Calculations on a Cl-on-O substitution in LiC$_{2}$O$_{2}$ (space group #12) (Wyckoff position 4h (0, 0.26, 0.5)) with r²SCAN with HSE06 band edges (remark: further charges may be stable) yield a zero phonon line (hole capture at charge 0) of 1.06 eV, a relaxation energy (hole capture at charge 0) of 0.78 eV, a mean phonon energy (hole capture at charge 0) of 123 meV, a lower bound on the Huang Rhys factor (hole capture at charge 0) of 6.4 and a classical barrier to nonradiative capture (hole capture at charge 0) of 0.03 eV.
Calculations on the Te self-interstitial in Ga$_{2}$TeSe$_{2}$ (space group #109) with r²SCAN+rVV10 with HSE06 band edges (remark: further charges may be stable) yield a zero phonon line (electron capture at charge +2) of 2.00 eV, a relaxation energy (electron capture at charge +2) of 0.75 eV, a mean phonon energy (electron capture at charge +2) of 12 meV, a lower bound on the Huang Rhys factor (electron capture at charge +2) of 61.3, a classical barrier to nonradiative capture (electron capture at charge +2) of 0.52 eV and an emission peak if radiative (electron capture at charge +2) of 1.25 eV.
Calculations on P on Si's site in stannite Cu2HgSiTe4 (space group I-42m) with HSE06 yield a zero phonon line (hole capture at charge 0) of 0.65 eV, a relaxation energy (hole capture at charge 0) of 0.20 eV and a mean phonon energy (hole capture at charge 0) of 13 meV.
With r²SCAN with HSE06 band edges, we obtain for the N self-interstitial in Ba$_{2}$ZnN$_{2}$ (space group #139) a zero phonon line (hole capture at charge -1) of 0.78 eV, a relaxation energy (hole capture at charge -1) of 0.38 eV, a mean phonon energy (hole capture at charge -1) of 79 meV and a classical barrier to nonradiative capture (hole capture at charge -1) of 0.10 eV.